When Hf9Ta7N24 (space group R-3) is calculated with r²SCAN, the cell volume V (hexagonal axes) is 1465 Å³, the number of formula units Z is 3 and the volume per atom is 12.21 Å³.
We ran HSE12s on Ba4Zn (space group I4/m) and found that its cell volume V is 529.7 Å³ and its number of atoms in the cell is 10.
We ran GGA-PBEsol on Ti3Nb2V2N7 (space group R3m) and found that its cell volume V (hexagonal axes, 42 atoms) is 395.1 Å³ and its volume per atom is 9.407 Å³.
We ran GGA-PBEsol on PtPdSi4 (space group P4/mmm) and found that its volume of the unit cell is 95.34 Å³ and its number of atoms in the cell is 6.